DFT results

[hybrid DFT (HSE06)] Li4ZnFeO6 (C2): calculated energy band gap = 1.12 eV
[hybrid DFT (HSE06)] K3Mg2NpS6 (C2/m): calculated energy band gap = 1.93 eV
[DFT (LDA)] Ca8Bi3PO2 (Amm2): calculated energy band gap = 0.97 eV
[hybrid DFT (HSE06)] LaZnAsO (R-3m): calculated energy band gap = 1.71 eV [measured: LaZnAsO (phase not stated): band gap = 1.5 eV (approximate)]
[hybrid DFT (HSE06)] Li3ErY2Se6 (C2/m) (remark: 4f levels left out): calculated energy band gap = 2.41 eV
[M05-2X] GaBN2 (P-4m2): calculated energy band gap = 7.37 eV
[CAM-B3LYP] TiSiC2 (Cm): calculated energy band gap = 4.93 eV
[hybrid DFT (HSE06)] AgScSeS (Cm): calculated energy band gap = 1.63 eV
[HSEsol] GeBi2S2Te2 (Imm2): calculated energy band gap = 0.00 eV
[DFT (r2SCAN)] LiRhPtGa (F-43m): calculated energy band gap = 0.00 eV
[optB86b-vdW] RbBiGeS4 (P21/c): calculated energy band gap = 1.77 eV [measured: RbBiGeS4 (monoclinic): band gap = 2.23 eV]
[DFT (LDA)] H4PF (P-43m): calculated energy band gap = 5.37 eV
[DFT (r2SCAN)] CaPt2Al3 (P6/mmm): calculated energy band gap = 0.00 eV
[r2SCAN+rVV10] IrBi4 (I41/a): calculated energy band gap = 0.00 eV
[hybrid DFT (HSE06)] TbTmGeI2 (P3m1) (remark: 4f levels left out): calculated energy band gap = 0.46 eV
[DFT (PBEsol)] SmNiO3 (Pm-3m), started as Pm-3m: calculated energy band gap = 0.00 eV
[DFT (LDA)] ScPt2Cd (I-4m2): calculated energy band gap = 0.00 eV
[DFT (r2SCAN)] SrPt2Al2 (I4/mmm): calculated energy band gap = 0.00 eV
[hybrid DFT (HSE06)] AgBi5Ta4O18 (Cm): calculated energy band gap = 3.91 eV
[hybrid DFT (HSE06)] Cs2Rb3InBr6 (C2/m): calculated energy band gap = 4.08 eV
[DFT (r2SCAN)] KRb2MoSe4 (I-42m): calculated energy band gap = 0.00 eV
[hybrid DFT (HSE06)] Sr2Sc2O5 (C2/m), (1 1 0) surface plane, 7.7 Å thick film: calculated energy band gap = 3.94 eV
[rVV10] Se4O9 (R-3): calculated energy band gap = 1.20 eV
[r2SCAN+SOC] ordered GaAs0.75Sb0.25 (P-4m2): calculated energy band gap = 0.38 eV [measured: GaAs0.75Sb0.25 (alloy, F-43m): band gap = 1.08 eV (film, 300 K, photoemission)]
[optB86b-vdW+U] DyZr2N3 (P-3m1) (remark: doubtful: the cell isn't fully relaxed): calculated energy band gap = 0.00 eV
[hybrid DFT (HSE06)] MnMoP2 (P63/mmc), (11-20) surface plane, 4.8 Å thick film: calculated energy band gap = 0.00 eV
[hybrid DFT (HSE06)] Sr6CaSn(BO3)6 (R-3): calculated energy band gap = 5.88 eV
[HISS] Ti3MoAl2 (P4/mmm): calculated energy band gap = 0.00 eV
[DFT (r2SCAN)] Cr3Pd12Ga (P4/mmm): calculated energy band gap = 0.00 eV
[DFT (r2SCAN)] Ba2SrGe2 (R3): calculated energy band gap = 0.00 eV
[r2SCAN+U] KSr2NpCl8 (P2/m): calculated energy band gap = 2.84 eV
[hybrid DFT (HSE06)] Cs3Ag2PdBr9 (P-3m1): calculated energy band gap = 0.00 eV